r2SCAN gives Ta2NbAlB8 [P6/mmm] an average Bader volume of Ta of 11.6 Å^3, an average Bader volume of Nb of 11.4 Å^3, an average Bader volume of Al of 4.3 Å^3 and an average Bader volume of B of 8.7 Å^3.
r2SCAN+rVV10 gives BaSr3Ir [P21] (remark: metallic, and in good metals electrons carry most of the heat) a Pugh's ratio B/G of 1.57, a longitudinal wave velocity of 2.56 km/s, a transverse wave speed cT of 1.50 km/s, a Debye velocity of 1.67 km/s, a characteristic Debye temperature Θ of 139 K and a glass limit of κ_lat of 0.24 W/(m K).
r2SCAN predicts that Ti4PtZn [Cmmm] (at the lattice parameters of Hf4PtZn) has a frequency of the lowest Γ-point optical mode (negative values denote imaginary frequencies) of -69.49 1/cm.
PBEsol+DMFT gives Zr2VMn [R-3m] (at the lattice parameters of Zr2VW) a largest lasting magnetic moment of any d shell in the paramagnetic regime of 2.258 Bohr magnetons and a maximum short-time (τ = 0) d-shell moment of 2.744 Bohr magnetons.
optB88-vdW gives the Nb_W defect (site 2 of 3) in W3MoSe3Te5 [Cm] (1/6 substitution) (remark: doubtful) a net μ_spin per cell of 0.003 Bohr magnetons and a maximum site-projected spin moment of 0.001 Bohr magnetons.
r2SCAN with HSE06 band edges gives LaB6 on ZnO(000-1) (remark: this method failed its lab check) an electron barrier height of 0.48 eV and a hole barrier height of 2.02 eV.
SevenNet-l3i5 (machine-learned potential) predicts that barium metatantalate [P-31m] (remark: without LO-TO splitting) has an ω_max(Γ) of 732 1/cm.
Measurements on Al2O3 (corundum, R-3c) find a size of the birefringence of 0.008 (single crystal, visible). Measurements on Al2O3 (sapphire, R-3c) find a refractive index of 1.76 (visible). r2SCAN, of the electrons alone, at long wavelengths predicts that aluminium oxide [Cm] has a birefringence Δn of 0.039 and a refractive index (RI) of 1.679.
r2SCAN gives AuSc3O6 [P-1] a √⟨u_a²⟩ of O at 298 K of 0.075 Å, a root-mean-square displacement of oxygen atoms along b at 298 K of 0.070 Å and an O c-axis RMS displacement at 298 K of 0.078 Å.
r2SCAN gives ScTiIrCu [F-43m] a reflectance at 450 nm of 31 %, a reflectance at 550 nm of 44 %, a reflectance at 633 nm of 56 % and a reflectance at 650 nm of 56 %.
r2SCAN with the gap of G₀W₀@r2SCAN, with independent particles gives Ga2Ge2S7 [Cmc21] (gap: G0W0, wavelength: 193, period: 100, width: 30, height: 150) a n_film(193 nm) of 3.04 and a thin-film extinction coefficient (k) at λ = 193 nm of 1.36.
r2SCAN predicts that BaPd6Sn4 [P-6m2] has a heat of formation of -0.60 eV per atom.